- FeRhAl2 [No. 123], double counting: fixed, bands: r2scan, kelvin: 600: r2SCAN+DMFT at 600 K with a fixed double counting magnetic-ion contribution to the states at the poorer edge of the DMFT gap (0 if there is no gap or a wide band sets it) 0.00 %